DFT results

[BEEF-vdW] Mn-Sn compound Mn₃Sn (P6₃/mmc): longitudinal speed of sound = 4.29 km/s, transverse speed of sound = 2.64 km/s, Debye temperature = 348 K